DFT results

Task: estimate the rSCAN result for Fe3 Mn1 [P2/m] (remark: doubtful).
Answer: unit cell volume 49.56 Å³, number of atoms in the cell 4 and volume per atom 12.39 Å³